Calculated properties

r2SCAN+rVV10 predicts that CuAu-ordered Ga$_2$SbAs in P$\bar{4}$m2, #115 has a maximum phonon frequency of 260 cm-1, a maximum ω$_{LO}$(Γ) of 260 cm-1, an arithmetic mean of the phonon frequencies of 163 cm-1, a Θ$_D$ from the first moment of the phonon DOS of 313 K, a width of the largest phonon bandgap of 0 cm-1 and a zero-point energy correction of 30.3 meV atom⁻¹.
r2SCAN+rVV10 gives KHgOCl in Pmma, #51 a formation energy relative to the convex hull of 85 meV atom⁻¹, a cohesive energy per atom of 2.74 eV per atom, a mass density of 4.58 g/cc and a formation energy with SOC of -1.286 eV per atom.
r2SCAN+rVV10 with HSE06 band edges gives Cl on S's site in ZrS2 in R-3m (site 6c at 0 0 0.21, in the growth that favours it most) a formation energy at the VBM for charge state +1 of -1.26 eV and a formation energy at the VBM for charge state 0 of 0.36 eV.
DFT-r2SCAN gives CuGaAl in F-43m an imaginary part of the interband dielectric function at 0.5 eV of 46, an imaginary part of the interband dielectric function at 0.75 eV of 14, an imaginary part of the interband dielectric function at 1 eV of 5.0, an imaginary part of the interband dielectric function at 1.25 eV of 3.7, an imaginary part of the interband dielectric function at 1.5 eV of 5.4 and an imaginary part of the interband dielectric function at 2 eV of 8.4.